Computed values

1. BaSrBiO4 (I4mm): r2SCAN energy above the convex hull 88 meV atom⁻¹, cohesive energy Ec 4.69 eV atom⁻¹, Fermi-level density of states 0.10 per eV per atom, unenhanced Sommerfeld coefficient γ 1.68 mJ/(mol K²), ρ_calc 6.70 g/cm³, ΔEf with SOC -2.127 eV atom⁻¹
2. La8NiCu2 intermetallic (No. 12): r2SCAN energy above the convex hull 34 meV atom⁻¹, cohesive energy Ec 4.08 eV atom⁻¹, Fermi-level density of states 0.87 per eV per atom, unenhanced Sommerfeld coefficient γ 22.4 mJ/(mol K²), ρ_calc 6.71 g/cm³
3. Sr3RuN3 (P63/m): r2SCAN energy above the convex hull 0.0 meV atom⁻¹, cohesive energy Ec 4.44 eV atom⁻¹, Fermi-level density of states 0.18 per eV per atom, unenhanced Sommerfeld coefficient γ 3.01 mJ/(mol K²), ρ_calc 4.88 g/cm³
4. thallium rhenium technetium sulfide Tl2ReTcS4 (No. 1), temperature: 300: self-consistent phonons (a learned potential corrected by r2SCAN+rVV10, on DFT's structure as the potential relaxed it when warm) SCPH phonon free energy at 300 K using a machine-learned potential corrected to r2SCAN -24.0 meV atom⁻¹, SCPH vibrational entropy S_vib at 300 K (r2SCAN-corrected potential) 282.4 J/(mol K), SCPH anharmonicity σ at T = 300 K excluding zero-point fluctuations (interatomic potential corrected to the r2SCAN level) 0.18
5. scandium copper silicide Sc3Cu4Si4 (No. 71): r2SCAN heat capacity Cv at 50 K 43 J/(mol K), heat capacity Cv at 100 K 130 J/(mol K), heat capacity Cv at 200 K 217 J/(mol K), heat capacity Cv at 298 K 245 J/(mol K), heat capacity Cv at 600 K 266 J/(mol K), heat capacity Cv at 1000 K 272 J/(mol K)
6. perrierite-type Sr4Ti5Si4O22 (No. 12): r2SCAN heat capacity Cv at 50 K 84 J/(mol K), heat capacity Cv at 100 K 242 J/(mol K), heat capacity Cv at 200 K 480 J/(mol K), heat capacity Cv at 298 K 620 J/(mol K), heat capacity Cv at 600 K 784 J/(mol K), heat capacity Cv at 1000 K 836 J/(mol K)
7. schafarzikite-type NiSb2O4: harmonic phonons (r2SCAN+U+rVV10, with PBEsol+U's Born charges) r2SCAN+U top-to-bottom frequency ratio of the first phonon gap (1 if gapless) 1.06, E_ZPE (r²SCAN+U) 60.4 meV atom⁻¹, r2SCAN+U vibrational entropy S_vib at 298 K 162.4 J/(mol K), phonon heat capacity at 298 K in the harmonic approximation (r2SCAN+U) 137.9 J/(mol K)
8. Y3Mg2Zn2 intermetallic (No. 12): r2SCAN energy above the convex hull 58 meV atom⁻¹, cohesive energy Ec 2.90 eV atom⁻¹, Fermi-level density of states 0.81 per eV per atom, unenhanced Sommerfeld coefficient γ 13.44 mJ/(mol K²), ρ_calc 4.41 g/cm³